{"compound": "SrHfP2", "space_group": "R-3m", "method": "r²SCAN+rVV10", "unit cell volume (hexagonal axes, Z = 3) [Å³]": 270.0}
{"compound": "trigonal Hg2Be4S3Se3", "space_group": "P3m1, #156", "method": "SevenNet-0 (machine-learned potential)", "unit cell volume (12 atoms) [Å³]": 239.2}
{"compound": "LiInHf2O6", "space_group": "R3", "method": "SevenNet-0 (machine-learned potential)", "unit cell volume (hexagonal axes) [Å³]": 374.4, "number of atoms in the cell": 30, "volume per atom [Å³]": 12.48}
{"compound": "hexagonal Ba3Sr3As4P2", "space_group": "P-62m, #189", "method": "PBEsol", "unit cell volume [Å³]": 378.7, "number of atoms in the cell": 12}
{"compound": "hexagonal IrCo", "space_group": "P-6m2, #187", "method": "SevenNet-0 (machine-learned potential)", "unit cell volume (Z = 1) [Å³]": 25.42, "volume per atom [Å³]": 12.71}
{"compound": "Sc2Ta2Al3", "space_group": "P6/mmm", "method": "PET-MAD-S 1.6 (machine-learned potential)", "unit cell volume [Å³]": 126.7, "number of formula units Z": 1}
{"compound": "tetragonal niobium(V) oxide (Nb2O5)", "space_group": "I4/m, #87", "method": "r2SCAN", "unit cell volume (Z = 8) [Å³]": 922.9}
{"compound": "WRh2Pd", "space_group": "Pmmn", "method": "r2SCAN", "unit cell volume [Å³]": 114.5, "number of atoms in the cell": 8}